Computed values

We ran r2SCAN meta-GGA on MgPt2Ge [Cmcm, No. 63] and found that its mean Bader charge (Mg) is 1.65 e, its mean Bader charge (Pt) is -1.05 e and its mean Bader charge (Ge) is 0.45 e.
When CaCuAuSn2 [P-1, No. 2] is calculated with SevenNet-0 (machine-learned potential), the volume is 23 Å³/atom.